Q: What does Meep, on r²SCAN with the gap of HSE06 give for Mg$_2$Si$_5$N$_8$ in Cc?
A: The wire-grid extinction ratio at 193 nm is 5.2 dB and the wire-grid transmittance at 193 nm is 68 %.

Q: What does Meep, on r²SCAN+U with the gap of HSE06 give for Cu3Ti2Ta2O12 in Pn-3?
A: The wire-grid extinction ratio at 193 nm is 52.0 dB and the wire-grid transmittance at 193 nm is 28 %.